Calculated properties

formula & symmetry & method & magnetisation [T] & spin polarisation at Fermi level [%] \\
\hline
cubic IrTiSr2O6 & Fm-3m, #225 & r²SCAN & 0.096 & -84 \\
orthorhombic ZnLa4Ge3 & Pmm2, #25 & r²SCAN & 0.094 & 27 \\